Simulation summary

PdPbNaO4 (C2/c) | DFT (r2SCAN) | m_e* (DOS): 0.83 m_e | N_c at 300 K: 1.9e+19 cm^-3 | spacing of the two lowest conduction bands in the spin channel of the CBM: 0.23 eV | effective mass (holes): 4.0 m_e | density-of-states mass m_d* for holes: 5.0 m_e | effective density of states in the valence band at 300 K: 2.8e+20 cm^-3
ReBa2KO6 (P21/c) | DFT (r2SCAN) | m_e* (DOS): 1.8 m_e | N_c at 300 K: 6e+19 cm^-3 | ΔE to next CB: 0.00 eV | effective mass (holes): 7.4 m_e | density-of-states mass m_d* for holes: 12 m_e | effective density of states in the valence band at 300 K: 1.1e+21 cm^-3
AuCa2P (R3m) | r²SCAN+rVV10 | m_e* (DOS): 1.8 m_e | N_c at 300 K: 6.1e+19 cm^-3 | ΔE to next CB: 1.85 eV | effective mass (holes): 1.6 m_e | density-of-states mass m_d* for holes: 5.2 m_e | effective density of states in the valence band at 300 K: 3e+20 cm^-3
MgSb2Se4 (C2/m) | r²SCAN+rVV10 | m_e* (DOS): 0.20 m_e | N_c at 300 K: 2.2e+18 cm^-3 | ΔE to next CB: 0.68 eV | effective mass (holes): 0.56 m_e | density-of-states mass m_d* for holes: 2.0 m_e | effective density of states in the valence band at 300 K: 7.2e+19 cm^-3
C10H15N9Zn (P-1) | r²SCAN+rVV10 | m_e* (DOS): 9.9 m_e | N_c at 300 K: 7.8e+20 cm^-3 | ΔE to next CB: 0.05 eV | effective mass (holes): 16 m_e | density-of-states mass m_d* for holes: 12 m_e | effective density of states in the valence band at 300 K: 9.9e+20 cm^-3
Bi2Te3 (P-3m1) | r²SCAN+rVV10 | m_e* (DOS): 0.22 m_e | N_c at 300 K: 2.7e+18 cm^-3 | ΔE to next CB: 0.33 eV | effective mass (holes): 0.40 m_e | density-of-states mass m_d* for holes: 0.44 m_e | effective density of states in the valence band at 300 K: 7.4e+18 cm^-3 [experiment: Bi2Te3 (R-3m): hole mass = 0.21 m_e (300 K)]
AlMn3RbO8 (Cm) | r²SCAN+U | m_e* (DOS): 12 m_e | N_c at 300 K: 1.1e+21 cm^-3 | spacing of the two lowest conduction bands in the spin channel of the CBM: 0.06 eV | effective mass (holes): 15 m_e | density-of-states mass m_d* for holes: 9.3 m_e | effective density of states in the valence band at 300 K: 7.1e+20 cm^-3
V3P2O8 (P21/c) | r²SCAN+U | m_e* (DOS): 0.57 m_e | N_c at 300 K: 1.1e+19 cm^-3 | spacing of the two lowest conduction bands in the spin channel of the CBM: 0.42 eV | density-of-states mass m_d* for holes: 30 m_e | effective density of states in the valence band at 300 K: 4.1e+21 cm^-3 | spacing between the uppermost valence band and the next one of like spin: 0.00 eV
Na2H2Se (C2/c) | DFT (r2SCAN) | m_e* (DOS): 0.55 m_e | N_c at 300 K: 1e+19 cm^-3 | ΔE to next CB: 1.59 eV | effective mass (holes): 2.4 m_e | density-of-states mass m_d* for holes: 6.1 m_e | effective density of states in the valence band at 300 K: 3.8e+20 cm^-3
TiCr3La3BaO12 (P2/c) | r²SCAN+U | m_e* (DOS): 8.3 m_e | N_c at 300 K: 6e+20 cm^-3 | spacing of the two lowest conduction bands in the spin channel of the CBM: 0.00 eV | effective mass (holes): 8.4 m_e | density-of-states mass m_d* for holes: 9.8 m_e | effective density of states in the valence band at 300 K: 7.7e+20 cm^-3
RhPO4 (Imma) | DFT (r2SCAN) | m_e* (DOS): 2.9 m_e | N_c at 300 K: 1.3e+20 cm^-3 | ΔE to next CB: 0.06 eV | effective mass (holes): 3.6 m_e | density-of-states mass m_d* for holes: 4.7 m_e | effective density of states in the valence band at 300 K: 2.6e+20 cm^-3
orthorhombic CrPrO3 | r²SCAN+U | m_e* (DOS): 2.7 m_e | N_c at 300 K: 1.1e+20 cm^-3 | spacing of the two lowest conduction bands in the spin channel of the CBM: 0.00 eV | effective mass (holes): 4.3 m_e | density-of-states mass m_d* for holes: 7.6 m_e | effective density of states in the valence band at 300 K: 5.3e+20 cm^-3